Calculated properties

According to r2SCAN meta-GGA, PtRuNiTa (Pmmm) has a per-atom electron population of the occupied Ta(5d) states of 3.8, an occupied Ta 5d band center relative to the Fermi level of -3.61 eV, a per-atom electron population of the occupied Ni(3d) states of 8.8, an occupied Ni 3d band center relative to the Fermi level of -2.17 eV, a per-atom electron population of the occupied Ru(4d) states of 7.4 and an occupied Ru 4d band center relative to the Fermi level of -2.77 eV. According to r2SCAN meta-GGA, PtRuFeTa (Pmmm) has an interband contribution to ε_2 at 3 eV of 26 and an interband contribution to ε_2 at 5 eV of 9.8. According to r2SCAN meta-GGA, TiIrSi (Pnma) has a g(E_F) of 0.75 per eV per atom. According to r2SCAN meta-GGA, GaMn₃Hf₂ (R3̄m) (+1% biaxial strain parallel to (0001)) has a lowest optical-branch frequency at the BZ center (negative for an imaginary mode) of 103.7 cm^-1. According to r2SCANh, of the electrons alone, at long wavelengths, SnTl₂O₃ (Pnma) has a refractive index anisotropy (Δn) of 0.355 and a refraction index of 2.473. At the r2SCAN meta-GGA level, Al₃PtLa₂ (P6₃/mmc) shows an interband contribution to ε_2 at 0.5 eV of 57, an interband contribution to ε_2 at 0.75 eV of 49, an interband contribution to ε_2 at 1 eV of 34, an interband contribution to ε_2 at 1.25 eV of 30, an interband contribution to ε_2 at 1.5 eV of 23 and an interband contribution to ε_2 at 2 eV of 25. At the r2SCAN meta-GGA level, LiBr·H2O (Cmcm) shows a VB1–VB2 splitting of 0.00 eV. According to r2SCAN+rVV10 with HSE06 band edges, the tetragonal CuInSe₂ (110)/triclinic Te₃SeO₈ (001) heterojunction has a valence-band edge of the film above that of the substrate of 2.43 eV and a conduction-band edge of the film above that of the substrate of -0.740 eV. According to OFR2, Ni₂Cu₂LuLa (P3̄m1) has an electronic density of states near the Fermi level (within about 0.2 eV) of 0.621 states/eV per atom. According to r2SCAN+rVV10, Mg3In2F8 (C2/m) has a c_V(298 K) of 0.603 J g⁻¹ K⁻¹. At the r2SCAN with HSE06 band edges level, a film of crystalline Ti₃HfN₄ on HfSiO₄, with 7 O/nm² at the interface (remark: a learned potential made the glass; doubtful) shows a hole Schottky barrier of 3.167 eV. At the r2SCAN+rVV10 level, amorphous (SiO₂)₀.₉₀₇(La₂O₃)₀.₀₉₃ (remark: a learned potential made the glass; this method failed its lab check; its conductivities tend to be low) shows a thermal conductivity (Allen-Feldman, 600 K) of 0.918 W/mK.